| Formula | Space group | Functional | Incompressibility [GPa] |
|---|---|---|---|
| tetragonal CuPd2Sn | I4/mmm | MACE-MPA-0 (machine-learned potential) | 130 |